Computed values

- MnFeNi2Pt4 in I4/mmm: PET-OMat-S (machine-learned potential) cell volume V (16 atoms) 220.4 Å³
- CdMg2Zn2Se5 in R3m: SevenNet-l3i5 (machine-learned potential) cell volume V (hexagonal axes) 786.8 Å³, number of atoms in the cell 30
- In2AuP3 in P3m1: PET-OMAD-S (machine-learned potential) cell volume V 141.7 Å³, number of atoms in the cell 6, volume per atom 23.61 Å³
- NbVSn in I4mm: r²SCAN cell volume V (Z = 2) 105.4 Å³, volume per atom 17.56 Å³
- La2ScTiO6 in Fm-3m: MACE-MPA-0 (machine-learned potential) cell volume V (40 atoms) 512.2 Å³
- KNaPbN2 in P-4m2: PBE cell volume V (Z = 1) 108.6 Å³
- AgZrZnSn in Pmmm: SOGGA cell volume V (4 atoms) 73.40 Å³, volume per atom 18.35 Å³
- cubic perovskite BaMoO3 in Pm-3m: r²SCAN cell volume V (5 atoms) 66.04 Å³, volume per atom 13.21 Å³